Simulation summary

- Ni3CuAl4 in Im-3m, point defect Zn_Al, on 1 of 16 sublattice sites: MACE-MPA-0 (machine-learned potential) substitutional energy 0.6 eV
- Ge7C in Pmm2, point defect Al_Ge (site 1 of 5), on 1 of 56 sublattice sites: r²SCAN+rVV10 (remark: doubtful: it includes the strain energy of another functional's geometry) substitutional energy 0.2 eV
- 2H-molybdenum(IV) telluride in P63/mmc, point defect Mn_Mo, on 1 of 8 sublattice sites: PBEsol (remark: doubtful: it includes the strain energy of another functional's geometry) substitutional energy 1.1 eV
- FeCoHfSi2 in I-4m2, Mn substituting for Co, 1 in 5: r²SCAN substitutional energy 0.6 eV
- FePt3 in P4/mmm, point defect W_Pt (site 2 of 2), on 1 of 24 sublattice sites: PET-OMat-S (machine-learned potential) substitutional energy -0.1 eV
- BaCuSi2P3 in P21/m, point defect Al_Si, on 1 of 8 sublattice sites: N12 (remark: doubtful: it includes the strain energy of another functional's geometry) substitutional energy 0.4 eV
- AlN in Fm-3m, Mo substituting for Al, 1 in 27: PET-OMat-S (machine-learned potential) substitutional energy 4.1 eV
- MgZr2In in P4/mmm, point defect Ga_In, on 1 of 8 sublattice sites: MACE-MPA-0 (machine-learned potential) substitutional energy -0.2 eV